Q: What does a learned potential, harmonic, on a structure that the potential relaxed and DFT didn't give for LiCd2AlS4 (I-4, No. 82)?
A: The upper-to-lower edge frequency ratio of the lowest phonon band gap (machine-learning potential, 1 if no gap) is 1.14, the ZPE (MLIP) is 45.1 meV atom⁻¹ and the vibrational contribution to the entropy at T = 298 K (ML potential) is 226.4 J/(mol K).

Q: What does a learned potential, harmonic, on a structure that the potential relaxed and DFT didn't give for KNa5Al2F12 (R3, No. 146)?
A: The upper-to-lower edge frequency ratio of the lowest phonon band gap (machine-learning potential, 1 if no gap) is 1.04, the ZPE (MLIP) is 53.1 meV atom⁻¹ and the vibrational contribution to the entropy at T = 298 K (ML potential) is 482 J/(mol K).

Task: estimate the PET-MAD, harmonic (on a structure that the potential relaxed and DFT didn't) result for Na2(N3)I (P21/c, No. 14) (element: N).
Answer: upper-to-lower edge frequency ratio of the lowest phonon band gap (machine-learning potential, 1 if no gap) 2.75, ZPE (MLIP) 69.4 meV atom⁻¹, vibrational contribution to the entropy at T = 298 K (ML potential) 190.2 J/(mol K), harmonic heat capacity at 298 K by a learned potential 120.0 J/(mol K), nitrogen phonon band centre from a machine-learned interatomic potential 630 cm⁻¹ and 1D u_rms (N, 298 K, ML potential) 0.161 Å

Task: estimate the PET-OMat, harmonic (on a structure that the potential relaxed and DFT didn't) result for AgGd3O6 (P-1).
Answer: upper-to-lower edge frequency ratio of the lowest phonon band gap (machine-learning potential, 1 if no gap) 1, ZPE (MLIP) 52.0 meV atom⁻¹, vibrational contribution to the entropy at T = 298 K (ML potential) 246 J/(mol K) and harmonic heat capacity at 298 K by a learned potential 209 J/(mol K)

Task: estimate the a learned potential, harmonic, on a structure that the potential relaxed and DFT didn't result for K2TlCl3 (P4/mmm, No. 123).
Answer: upper-to-lower edge frequency ratio of the lowest phonon band gap (machine-learning potential, 1 if no gap) 1, ZPE (MLIP) 19.5 meV atom⁻¹ and vibrational contribution to the entropy at T = 298 K (ML potential) 271.8 J/(mol K)

Task: estimate the PET-OMAD, harmonic (on a structure that the potential relaxed and DFT didn't) result for NaPdH (P4/mmm).
Answer: upper-to-lower edge frequency ratio of the lowest phonon band gap (machine-learning potential, 1 if no gap) 1.75, ZPE (MLIP) 75.2 meV atom⁻¹, vibrational contribution to the entropy at T = 298 K (ML potential) 81.9 J/(mol K) and harmonic heat capacity at 298 K by a learned potential 57.9 J/(mol K)

Task: estimate the PET-MAD, harmonic (on a structure that the potential relaxed and DFT didn't) result for RaCd2As2 (I4/mmm, No. 139).
Answer: upper-to-lower edge frequency ratio of the lowest phonon band gap (machine-learning potential, 1 if no gap) 1.15, ZPE (MLIP) 17.3 meV atom⁻¹, vibrational contribution to the entropy at T = 298 K (ML potential) 245.0 J/(mol K) and harmonic heat capacity at 298 K by a learned potential 122.0 J/(mol K)

Task: estimate the PET-OMat, harmonic (on a structure that the potential relaxed and DFT didn't) result for MnNiGeSb (P3m1).
Answer: upper-to-lower edge frequency ratio of the lowest phonon band gap (machine-learning potential, 1 if no gap) 1.08, ZPE (MLIP) 29.4 meV atom⁻¹, vibrational contribution to the entropy at T = 298 K (ML potential) 138.0 J/(mol K) and harmonic heat capacity at 298 K by a learned potential 94.4 J/(mol K)

Task: estimate the a learned potential, harmonic, on a structure that the potential relaxed and DFT didn't result for Na3PO4 (I-42m).
Answer: upper-to-lower edge frequency ratio of the lowest phonon band gap (machine-learning potential, 1 if no gap) 1.21, ZPE (MLIP) 75.2 meV atom⁻¹ and vibrational contribution to the entropy at T = 298 K (ML potential) 164.0 J/(mol K)
As measured, Na3PO4 (tetragonal, P-421c) has a standard entropy of 173.8 J/(mol K) (298 K).

Task: estimate the a learned potential, harmonic, on a structure that the potential relaxed and DFT didn't result for Ca2PbMoO6 (Pc).
Answer: upper-to-lower edge frequency ratio of the lowest phonon band gap (machine-learning potential, 1 if no gap) 1.03, ZPE (MLIP) 59.7 meV atom⁻¹ and vibrational contribution to the entropy at T = 298 K (ML potential) 228 J/(mol K)

Task: estimate the PET-MAD, harmonic (on a structure that the potential relaxed and DFT didn't) result for LiAuBi (F-43m, No. 216).
Answer: upper-to-lower edge frequency ratio of the lowest phonon band gap (machine-learning potential, 1 if no gap) 2.08, ZPE (MLIP) 25.8 meV atom⁻¹, vibrational contribution to the entropy at T = 298 K (ML potential) 125.7 J/(mol K) and harmonic heat capacity at 298 K by a learned potential 71.1 J/(mol K)

Q: What does a learned potential, harmonic, on a structure that the potential relaxed and DFT didn't give for LaRe6Ge2 (P4/mmm, No. 123) (element: Ge)?
A: The upper-to-lower edge frequency ratio of the lowest phonon band gap (machine-learning potential, 1 if no gap) is 1.05, the ZPE (MLIP) is 28.0 meV atom⁻¹, the vibrational contribution to the entropy at T = 298 K (ML potential) is 319.5 J/(mol K), the germanium phonon band centre from a machine-learned interatomic potential is 209 cm⁻¹ and the 1D u_rms (Ge, 298 K, ML potential) is 0.062 Å.

Q: What does a learned potential, harmonic, on a structure that the potential relaxed and DFT didn't give for RbVF3 (Pm-3m, No. 221) (element: V)?
A: The upper-to-lower edge frequency ratio of the lowest phonon band gap (machine-learning potential, 1 if no gap) is 1.18, the ZPE (MLIP) is 43.5 meV atom⁻¹, the vibrational contribution to the entropy at T = 298 K (ML potential) is 138.5 J/(mol K), the vanadium phonon band centre from a machine-learned interatomic potential is 274 cm⁻¹ and the 1D u_rms (V, 298 K, ML potential) is 0.068 Å.

Q: What does PET-MAD, harmonic (on a structure that the potential relaxed and DFT didn't) give for Li2AuN3 (R-3m, No. 166)?
A: The upper-to-lower edge frequency ratio of the lowest phonon band gap (machine-learning potential, 1 if no gap) is 3.3, the ZPE (MLIP) is 74.6 meV atom⁻¹, the vibrational contribution to the entropy at T = 298 K (ML potential) is 130.8 J/(mol K) and the harmonic heat capacity at 298 K by a learned potential is 115.2 J/(mol K).

Q: What does a learned potential, harmonic, on a structure that the potential relaxed and DFT didn't give for hexagonal Gd2O3 (P-3m1, No. 164)?
A: The upper-to-lower edge frequency ratio of the lowest phonon band gap (machine-learning potential, 1 if no gap) is 1, the ZPE (MLIP) is 53.5 meV atom⁻¹ and the vibrational contribution to the entropy at T = 298 K (ML potential) is 120.5 J/(mol K).
As measured, Gd2O3 (cubic, Ia-3) has a standard entropy of 150.6 J/(mol K) (298.15 K).

Task: estimate the a learned potential, harmonic, on a structure that the potential relaxed and DFT didn't result for BaMg2P2 (I4/mmm, No. 139) (element: Ba).
Answer: upper-to-lower edge frequency ratio of the lowest phonon band gap (machine-learning potential, 1 if no gap) 1, ZPE (MLIP) 39.7 meV atom⁻¹, vibrational contribution to the entropy at T = 298 K (ML potential) 148.5 J/(mol K), barium phonon band centre from a machine-learned interatomic potential 68 cm⁻¹ and 1D u_rms (Ba, 298 K, ML potential) 0.124 Å

Task: estimate the a learned potential, harmonic, on a structure that the potential relaxed and DFT didn't result for RbIBr2 (C2/m).
Answer: upper-to-lower edge frequency ratio of the lowest phonon band gap (machine-learning potential, 1 if no gap) 1.15, ZPE (MLIP) 15.0 meV atom⁻¹ and vibrational contribution to the entropy at T = 298 K (ML potential) 211.2 J/(mol K)

Task: estimate the a learned potential, harmonic, on a structure that the potential relaxed and DFT didn't result for ordered Zr0.2Ti0.8H (P42/m, No. 84) (element: H).
Answer: upper-to-lower edge frequency ratio of the lowest phonon band gap (machine-learning potential, 1 if no gap) 3.44, ZPE (MLIP) 141.6 meV atom⁻¹, vibrational contribution to the entropy at T = 298 K (ML potential) 30.0 J/(mol K), hydrogen phonon band centre from a machine-learned interatomic potential 1323 cm⁻¹ and 1D u_rms (H, 298 K, ML potential) 0.128 Å

Q: What does PET-OMat, harmonic (on a structure that the potential relaxed and DFT didn't) give for V2Pt3 (I4/mmm, No. 139) (element: Pt)?
A: The upper-to-lower edge frequency ratio of the lowest phonon band gap (machine-learning potential, 1 if no gap) is 1, the ZPE (MLIP) is 29.7 meV atom⁻¹, the vibrational contribution to the entropy at T = 298 K (ML potential) is 170.0 J/(mol K), the harmonic heat capacity at 298 K by a learned potential is 118.0 J/(mol K), the platinum phonon band centre from a machine-learned interatomic potential is 125 cm⁻¹ and the 1D u_rms (Pt, 298 K, ML potential) is 0.059 Å.

Task: estimate the PET-OMAD, harmonic (on a structure that the potential relaxed and DFT didn't) result for AgScTe2 (R3m, No. 160) (element: Ag).
Answer: upper-to-lower edge frequency ratio of the lowest phonon band gap (machine-learning potential, 1 if no gap) 1.06, ZPE (MLIP) 21.6 meV atom⁻¹, vibrational contribution to the entropy at T = 298 K (ML potential) 175.2 J/(mol K), harmonic heat capacity at 298 K by a learned potential 96.8 J/(mol K), silver phonon band centre from a machine-learned interatomic potential 85 cm⁻¹ and 1D u_rms (Ag, 298 K, ML potential) 0.155 Å

Task: estimate the a learned potential, harmonic, on a structure that the potential relaxed and DFT didn't result for Nb2Mo2O11 (C2/m, No. 12).
Answer: upper-to-lower edge frequency ratio of the lowest phonon band gap (machine-learning potential, 1 if no gap) 1, ZPE (MLIP) 75.4 meV atom⁻¹ and vibrational contribution to the entropy at T = 298 K (ML potential) 276 J/(mol K)

Task: estimate the a learned potential, harmonic, on a structure that the potential relaxed and DFT didn't result for Cu2P2SeS (P21, No. 4).
Answer: upper-to-lower edge frequency ratio of the lowest phonon band gap (machine-learning potential, 1 if no gap) 1.06, ZPE (MLIP) 42.5 meV atom⁻¹ and vibrational contribution to the entropy at T = 298 K (ML potential) 176.4 J/(mol K)

Q: What does a learned potential, harmonic, on a structure that the potential relaxed and DFT didn't give for ScRu2Si2 (I4/mmm) (element: Sc)?
A: The upper-to-lower edge frequency ratio of the lowest phonon band gap (machine-learning potential, 1 if no gap) is 1.33, the ZPE (MLIP) is 46.9 meV atom⁻¹, the vibrational contribution to the entropy at T = 298 K (ML potential) is 127.0 J/(mol K), the scandium phonon band centre from a machine-learned interatomic potential is 141 cm⁻¹ and the 1D u_rms (Sc, 298 K, ML potential) is 0.097 Å.

Q: What does a learned potential, harmonic, on a structure that the potential relaxed and DFT didn't give for ordered W0.5Mo0.5O3 (Pc, No. 7)?
A: The upper-to-lower edge frequency ratio of the lowest phonon band gap (machine-learning potential, 1 if no gap) is 1.47, the ZPE (MLIP) is 77.0 meV atom⁻¹ and the vibrational contribution to the entropy at T = 298 K (ML potential) is 73.6 J/(mol K).